Simulation summary

compound  space group  functional  remark  result  experimental value
triclinic C7H11NNiO8  P-1, No. 2  r2SCAN+U+rVV10  -  energy above hull 109 meV/atom; density 1.98 g/cm³  -
orthorhombic RbLaMgSe3  Cmcm, No. 63  r2SCAN+rVV10  -  energy above hull 49 meV/atom; cohesive energy 4.33 eV/atom; density 4.23 g/cm³  -
trigonal Nb3TeI4Cl3  P3m1, No. 156  r2SCAN+rVV10  -  energy above hull 2 meV/atom; cohesive energy 4.01 eV/atom; density 5.25 g/cm³; formation energy with spin-orbit coupling -1.038 eV/atom  -
orthorhombic K4CaSi3O9  Ama2, No. 40  r2SCAN  -  energy above hull 0.0 meV/atom; cohesive energy 5.43 eV/atom; density 2.83 g/cm³  -
Cs2Mg3SnAs4  Cm  r2SCAN+rVV10  -  energy above hull 3 meV/atom; cohesive energy 2.97 eV/atom; density 4.23 g/cm³; formation energy with spin-orbit coupling -0.697 eV/atom  -
monoclinic Na2Zn3(SeO3)4·2H2O  C2/c, No. 15  r2SCAN+rVV10  -  energy above hull 7 meV/atom; cohesive energy 3.77 eV/atom; density 3.83 g/cm³  density = 3.589 g/cm³ (calculated from X-ray cell)
CsLiAg2Cl4  I-42m  r2SCAN+rVV10  -  energy above hull 53 meV/atom; cohesive energy 3.15 eV/atom; density 3.98 g/cm³  -
triclinic NiVF6  P-1, No. 2  r2SCAN+U  -  energy above hull 0.0 meV/atom; density 3.87 g/cm³  -
orthorhombic Cs2CePd3S6  Fmmm, No. 69  r2SCAN+rVV10  -  energy above hull 0.0 meV/atom; cohesive energy 4.35 eV/atom; density 4.84 g/cm³  -
monoclinic TlAgMoO5  C2/c, No. 15  r2SCAN  -  energy above hull 43 meV/atom; cohesive energy 4.40 eV/atom; density 6.38 g/cm³; formation energy with spin-orbit coupling -1.288 eV/atom  -
orthorhombic K2BaCeBr8  Pmmm, No. 47  r2SCAN+rVV10  -  energy above hull 77 meV/atom; cohesive energy 3.68 eV/atom; density 3.98 g/cm³  -
tetragonal Rb2PoCl4  I4/mmm, No. 139  r2SCAN+rVV10  One compound that might be among its lowest competing phases, Rb5Po6Cl16 (structure by analogy, space group P4/mbm, with 54 atoms in its primitive cell), went uncalculated, so the energy above the hull may be too low  energy above hull 49 meV/atom  -